Nb4V2Si5 (Ibam), (101) surface | DFT (r2SCAN) | vacuum work function 4.14 eV
tetragonal ordered TaVSi2As1.5P0.5 (No. 107) | hybrid DFT (HSE06) | computed bandgap 0.00 eV
monoclinic PtVSe3Te (No. 6), 2D sheet, number of layers: 1 | r2SCAN+D3(BJ) | energy of cleavage 0.44 J/m²
tetragonal Ni4CuRh3 (No. 123), keeping the Rh3CuAl4 lattice | SCAN | DOS near E_F (about ±0.2 eV) 0.893 states/eV per atom | degree of spin polarisation around E_F -72.30 % | maximum local spin moment 1.156 μB
MgCdY6Al4 (P4/mmm), 1 + 1 superlattice | r2SCAN+SOC | computed bandgap 0.00 eV
Ho3Pd2Ga9 (Immm) | DFT (r2SCAN) | elastic constant C44 76.1 GPa | elastic constant C55 66.4 GPa | elastic constant C66 63.3 GPa
Hf6In2N (P-3m1), (02-21) surface | DFT (r2SCAN) | specific surface energy 1.72 J/m²
rhombohedral Bi6SiTe10 (No. 166) | r2SCAN+rVV10 | pressure derivative of the band gap -142 meV/GPa | computed dE_g/d ln V 4.12 eV | computed change in the smallest direct energy gap per unit volumetric strain 4.12 eV | bulk modulus B 29.0 GPa
Sc3Hf5P8 (R-3m) | DFT (r2SCAN) | elastic constant C11 237 GPa | elastic constant C12 65.8 GPa | elastic constant C13 91.8 GPa | elastic constant C33 211 GPa | elastic constant C44 110 GPa | elastic constant C14 -36.2 GPa
monoclinic In4Au3 (No. 12) | DFT (r2SCAN) | plasma frequency ω_p 6.96 eV | rms band velocity at the Fermi level 10.8 ×10⁵ m/s | product of resistivity and mean free path 11.6 ×10⁻¹⁶ Ω m² | smallest intraband plasma frequency 5.62 eV | largest intraband plasma frequency 7.55 eV | product of bulk resistivity and mean free path (ρ_0λ) along the optimal axis 10.3 ×10⁻¹⁶ Ω m²
rhombohedral In2ZnS4 (No. 160) | r2SCAN+rVV10 | K_0 52 GPa
monoclinic Zn11MgSc (No. 12) | DFT (r2SCAN) | mean Bader charge on scandium atoms 1.51 e | mean Bader charge on magnesium atoms 1.55 e | mean Bader charge on zinc atoms -0.28 e
monoclinic V3OF5 (No. 12) | r2SCAN+U | average V vibrational frequency ω_av 272 cm-1 | average O vibrational frequency ω_av 384 cm-1 | average F vibrational frequency ω_av 307 cm-1
LaAsS (Pnma) | r2SCAN + SOC (remark: The undoped crystal's own electrons and holes change the coefficient by 10 μV/K or more up to 10¹⁸ per cm³ at 300 K, up to 10¹⁹ at 600 K and up to 10²⁰ at 900 K, and the second set's often at heavier doping and lower temperature too. Those values, of which some even have their sign reversed, hang on the gap, and on giving electrons and holes the same relaxation time. r2SCAN usually makes a gap too narrow. HSE06 gives these bands a gap of 0.10 eV) | Seebeck coefficient S of the undoped material at 300 K -25 μV/K | Seebeck coefficient S of the undoped material at 600 K -38 μV/K | Seebeck coefficient S of the undoped material at 900 K -54 μV/K
ZrAg2Zn9 (R-3m) | DFT (r2SCAN) | N(E_F) 0.35 per eV per atom
monoclinic H2TeO4 (No. 14) | hybrid DFT (HSE06) | computed direct band gap 4.03 eV
monoclinic La6As3TeSe2 (No. 12) | r2SCAN+rVV10 | real part ε_1 of the complex permittivity for 633 nm light 6.0 | imaginary dielectric function ε_2(633 nm) 1.3
tetragonal Sn3ZnIr4La2 (No. 115) | DFT (r2SCAN) | magnitude of C_Q(Zn) 2.88 MHz | highest zero-field quadrupole resonance frequency of the Zn nuclei 0.863 MHz
monoclinic ordered Ba0.5Ca0.5B2C2 (No. 13) | DFT (r2SCAN) | volume per atom 12.2 Å³ per atom
molybdenite (MoS2) (No. 194), carriers: electrons | a thermal average over PBEsol's bands (fitted to HSE06's, with spin-orbit coupling) | HSE06 conductivity effective mass of electrons 0.650 m_e
Sr2Gd2O5 (R3m) | DFT (r2SCAN) | net spin moment 0.00 μB/atom
R-Nb2O5, C_O, 2a (0, 0, 0) | r2SCAN with HSE06 band edges | zero-phonon transition energy for hole capture by the q = 0 defect 2.51 eV | reorganization energy for hole capture by the q = 0 defect 0.72 eV | mean phonon energy E_ph for capture of a hole by the 0 charge state 84 meV | lower limit of the Huang-Rhys parameter for hole capture at q = 0 8.6 | classical hole capture barrier (q = 0) 1.11 eV | photoluminescence peak energy for radiative recombination of a valence-band hole with the defect in charge state 0 1.79 eV
Ba2YS3 (P-3m1) | DFT (PBEsol) | lowest zone-center optical phonon frequency (negative if imaginary) 78.20 cm-1 | ρ_ab (phonon-limited, 300 K) 24.75 μΩ·cm | phonon-limited resistivity along the c axis at 300 K 80.41 μΩ·cm | electron-phonon interaction constant lambda 0.235 | electronic MFP λ_e (T = 300 K) 9.802 nm
amorphous Si72Ca17Y11 oxynitride with 39% N | r2SCAN+rVV10 (remark: a learned potential made the glass; this method failed its lab check; its conductivities tend to be low) | Allen-Feldman thermal conductivity at 100 K 0.404 W/(m K) | Allen-Feldman thermal conductivity at 150 K 0.585 W/(m K) | Allen-Feldman thermal conductivity at 200 K 0.715 W/(m K) | Allen-Feldman thermal conductivity at 250 K 0.810 W/(m K) | Allen-Feldman thermal conductivity at 400 K 0.978 W/(m K) | Allen-Feldman thermal conductivity at 500 K 1.04 W/(m K)